r2SCAN+rVV10 predicts that a hexagonal NbSi2 (0001)/zinc-blende ZnTe (110) stack (remark: this method failed a lab check: work of separation) has an interface separation energy of 1.12 J m⁻².
r2SCAN+rVV10 predicts that a delafossite PtCoO2 (01-12)/hexagonal Be (0001) stack has an interface separation energy of 2.67 J m⁻², a closest atomic contact across the interface of 1.57 Å and a V_CPD of -0.361 eV.
r2SCAN+rVV10 predicts that a trigonal PtSe2 (0001)/cubic NiAl (110) stack, fit 2 has an interface separation energy of 0.901 J m⁻², a closest atomic contact across the interface of 2.32 Å and a V_CPD of 0.0348 eV.
r2SCAN+rVV10 predicts that C2/m CuAl(11-2) on Pm-3m LaPb3(110) has an interface separation energy of 1.96 J m⁻² and a closest atomic contact across the interface of 2.65 Å.